{"formula": "ordered Cd0.8Zn0.2S", "sg": "R3m", "xc": "LDA", "calculated E_gap [eV]": 0.86}
{"formula": "Ta3Cu2", "sg": "I4/mmm", "xc": "r²SCAN", "density of states N(E) averaged over approximately E_F ± 0.2 eV [states/eV per atom]": 0.526}
{"formula": "YNiIn4", "sg": "Cmcm", "xc": "r²SCAN", "ρλ product along the least favorable axis [×10⁻¹⁶ Ω m²]": 32.8}
{"formula": "C15H12N2O", "sg": "P21", "xc": "r2SCAN+rVV10", "E_above_hull [meV/atom]": 196, "crystal binding energy relative to isolated atoms [eV per atom]": 5.26, "density [g/cm³]": 1.41}
{"formula": "film of Ni(111) on TaSi2(0001)", "xc": "r2SCAN+rVV10", "work of separation [J/m²]": 5.04, "shortest nearest-neighbor distance across the interface [Å]": 2.27, "CPD [eV]": 0.87}
{"formula": "Y6RuRh5 (021) surface", "sg": "Cmmm", "case": "top layer a half layer of Rh, then Y, Rh, Y, Rh, Y and Ru", "xc": "r²SCAN", "directionally averaged tensile surface stress [N/m]": 1.7}
{"formula": "BaSiP2", "sg": "C2/c", "xc": "r2SCAN+rVV10", "m_h* along b [m0]": 1.5, "m_h* (4° from a) [m0]": 1.6, "effective hole mass along a direction tilted 4° from the normal to the a–b plane [m0]": 6.7}
{"formula": "K3Sc2NpS6", "sg": "C2/m", "xc": "r²SCAN", "effective electron mass at 6° to the a direction [m0]": 0.70, "electron m* (∥ b) [m0]": 0.80, "electron effective mass at 6° from the normal to the ab plane [m0]": 1.1}